First-principles data

Task: estimate the revTPSS result for In2NP (P3m1) (remark: doubtful: it includes the strain energy of another functional's geometry).
Answer: E_f 0.1 eV/atom

Q: What does r2SCAN give for Sn2GaRbO6 (C2/m)?
A: The E_f is -1.9 eV/atom.

Q: What does r2SCAN give for TaNb2Os4Ir (Pm)?
A: The E_f is -0.3 eV/atom.

Task: estimate the r2SCANh result for LaKF4 (I41/amd).
Answer: E_f -4.0 eV/atom

Task: estimate the r2SCAN result for BeLiRbF4 (Pna21).
Answer: E_f -3.3 eV/atom

Q: What does r2SCAN+rVV10 give for GeAs2Te2 (C2/m)?
A: The E_f is 0.0 eV/atom.

Q: What does r2SCAN give for Cr2CaSe4 (P2/m)?
A: The E_f is -1.2 eV/atom.

Task: estimate the r2SCAN+rVV10 result for SbAsS3 (C2).
Answer: E_f -0.2 eV/atom

Task: estimate the HSE06+D3 result for CaSnI4 (C2/m).
Answer: E_f -1.2 eV/atom

Task: estimate the PBE result for Rh6LiBP3 (P-6m2).
Answer: E_f -0.6 eV/atom

Task: estimate the r2SCAN+rVV10 result for IrLa2I2 (R-3m).
Answer: E_f -1.3 eV/atom

Task: estimate the r2SCAN+rVV10 result for Te4O9 (R-3).
Answer: E_f -1.1 eV/atom

Task: estimate the PW91 result for NbBi2Y4SbO14 (C2/m).
Answer: E_f -2.6 eV/atom

Task: estimate the rev-vdW-DF2 result for ZrGeTe4 (Cmc21).
Answer: E_f -0.5 eV/atom

Task: estimate the r2SCAN+rVV10 result for Tl5RbO3 (P31m).
Answer: E_f -0.8 eV/atom

Q: What does r2SCAN give for NaTl2AlF6 (Fm-3m)?
A: The E_f is -3.0 eV/atom.

Task: estimate the r2SCAN result for AlZn2Mn3 (P-3m1).
Answer: E_f -0.1 eV/atom

Task: estimate the r2SCAN result for TlCaSiF7 (Cmcm).
Answer: E_f -3.3 eV/atom

Q: What does r2SCAN+rVV10 give for TlSn2As2 (R-3m)?
A: The E_f is -0.1 eV/atom.

Task: estimate the r2SCAN+rVV10 result for UHg2O4 (C2/m).
Answer: E_f -2.0 eV/atom

Q: What does r2SCAN give for BaSbO3 (Pm-3m)?
A: The E_f is -2.2 eV/atom.

Q: What does r2SCAN give for LaTh4Ni2 (Cmmm) (no spin)?
A: The E_f is -0.2 eV/atom.

Q: What does PBEsol give for In2EuGe2 (P4mm)?
A: The E_f is -0.2 eV/atom.

Task: estimate the r2SCAN+D4 result for Se6Br3Cl (P1).
Answer: E_f -0.1 eV/atom

Q: What does r2SCAN give for GeSi2C2Sn (P3m1) (remark: doubtful: it includes the strain energy of another functional's geometry)?
A: The E_f is 0.1 eV/atom.

Q: What does r2SCAN give for Zn2Tm (Imma)?
A: The E_f is -0.5 eV/atom.

Q: What does HSE06 give for SnCaF6 (Fm-3m)?
A: The E_f is -3.2 eV/atom.

Task: estimate the PBE result for Be2NiTm (Cmcm).
Answer: E_f -0.3 eV/atom

Q: What does r2SCAN give for CaLaGaO4 (Cmc21)?
A: The E_f is -3.0 eV/atom.

Q: What does r2SCAN give for Ru4NdKAs4 (C2/m)?
A: The E_f is -0.6 eV/atom.

Task: estimate the r2SCAN result for Ca2LiP (P63/mmc).
Answer: E_f -0.8 eV/atom

Q: What does PBEsol give for Zr3Sb (I-4)?
A: The E_f is -0.5 eV/atom.